First-principles data

r2SCAN run on Y4Ag2AuGa [R-3m] finished: permittivity at 633 nm (ε1) = 0.15, permittivity at 633 nm (ε2) = 11
r2SCAN run on BaPtGe [P213], (110) surface finished: surface energy = 0.84 J/m²
PBEsol run on ordered CsAcSe1.5S0.5 [Pm] finished: bulk modulus = 33 GPa
r2SCAN run on CaAg10Zn2 [Fmmm] finished: permittivity at 633 nm (ε1) = -19, permittivity at 633 nm (ε2) = 7.2
r2SCAN run on Gd2OS2 [P21/c], at 600 K finished: lattice thermal conductivity within one 100 nm grain (a) = 1.3 W/(m K), lattice thermal conductivity within one 100 nm grain (b) = 1.7 W/(m K), lattice thermal conductivity within one 100 nm grain (c) = 1.5 W/(m K)
r²SCAN+rVV10 with HSE06 band edges run on vanadia [Pnma], H_i, in equilibrium with the phases into which the crystal would decompose finished: formation energy with Fermi level in mid gap = -0.63 eV
r²SCAN+rVV10 run on Sr3EuCl8 [I4/mmm] (remark: without LO-TO splitting) finished: top optical phonon = 216 cm⁻¹
HSE06 run on AgPbPuO5 [C2/c] finished: theoretical band gap = 2.04 eV
r2SCAN run on YGe [I41/amd] finished: volume = 22.8 Å³ per atom
r²SCAN+rVV10 run on bcc Mo(100)/monoclinic LuNbO4(110) junction (remark: this method failed a lab check: work of separation) finished: work of separation = 1.64 J/m²
r2SCAN run on ZnWSiN4 [R-3] finished: theoretical least direct gap = 1.59 eV
r2SCAN run on BaAl2Ti2O8 [P-3], at 600 K finished: lattice thermal conductivity (a) = 2.4 W/(m K), lattice thermal conductivity (b) = 2.4 W/(m K), lattice thermal conductivity (c) = 1.4 W/(m K)
r2SCAN run on Na2ZnSi2O6 [Fdd2] finished: bulk over shear modulus = 1.72, longitudinal sound speed = 5.95 km/s, transverse sound speed = 3.41 km/s, mean sound speed = 3.79 km/s, Debye temperature = 482 K, minimum lattice thermal conductivity = 1.3 W/(m K)
r2SCAN run on Pt15ZnSn4 [P4/mmm] finished: permittivity at 633 nm (ε1) = 11, permittivity at 633 nm (ε2) = 41
rVV10 run on Bi3AsS2Se4 [Cm] finished: volume = 27.6 Å³ per atom
r2SCAN run on Ta5Cr2 [R-3m] finished: volume = 16.2 Å³ per atom